DFT results

vdW-DF3-opt1 predicts that monoclinic In2Ag2STe3 (C2) has a calculated occupied-unoccupied gap of 0.080 eV. GW (G₀W₀@HSE06) gives the O_F defect (next to 8 F, 1 La, 1 Na and 2 Sr) in trigonal LaSrNaF6 (P3) (16.7% O) a calculated occupied-unoccupied gap of 5.888 eV. r2SCAN predicts that the neutral In_As defect (site 2 of 2) in monoclinic In6N3PAs2 (Cm) (36-atom cell) has a calculated occupied-unoccupied gap of 0.000 eV. rev-vdW-DF2 predicts that La3NPSb (P21/m) has a calculated occupied-unoccupied gap of 0.000 eV. PBEsol gives the Sn_P defect (4-fold site) in orthorhombic MgP2 (Cmce) (1 in 24) a calculated occupied-unoccupied gap of 0.000 eV. DSH predicts that Ge substituting for S (site 2 of 3) in TiS3 (P21/m) (1 in 24) (remark: doubtful) has a calculated occupied-unoccupied gap of 0.000 eV, a total spin magnetic moment of the cell of 0.500 μB and a largest local spin magnetic moment μ_spin of 0.375 μB. r2SCAN predicts that the P_Sn defect in chalcopyrite-type SnZnSb2 (1 in 8) has a calculated occupied-unoccupied gap of 0.000 eV. r2SCAN gives the neutral P_Al defect (site 1 of 2) in tetragonal Al4Ga2P3Sb3 (P-4m2) (24-atom cell) a calculated occupied-unoccupied gap of 0.000 eV. HSE06 predicts that the neutral Vac_Zn defect (site 6 of 7) in trigonal Zn7HgS6Se2 (P3m1) (48-atom cell) has a calculated occupied-unoccupied gap of 0.000 eV. TPSSh gives the neutral Va_O defect in monoclinic VRbOBr4 (C2) (28-atom cell) a calculated occupied-unoccupied gap of 1.321 eV, a total spin magnetic moment of the cell of 2 μB and a largest local spin magnetic moment μ_spin of 1.118 μB. HISS predicts that the Fe_Cu defect in monoclinic CuMg5O6 (C2/m) (1 in 4) has a calculated occupied-unoccupied gap of 1.395 eV, a total spin magnetic moment of the cell of 7 μB and a largest local spin magnetic moment μ_spin of 3.561 μB. TPSSh gives a neutral Os-on-Rb antisite in Rb2OsF2Cl4 (C2/m) (36-atom cell) a calculated occupied-unoccupied gap of 0.664 eV, a total spin magnetic moment of the cell of 7 μB and a largest local spin magnetic moment μ_spin of 1.583 μB. LDA gives rhombohedral Ga7P3As3Sb (R3m) a calculated occupied-unoccupied gap of 0.000 eV.